Computed values

AlGaB<sub>2</sub>AsP<sub>3</sub> [Pm, no. 6] by SCAN (remark: doubtful: it includes the strain energy of another functional's geometry) => heat of formation -0.23 eV/atom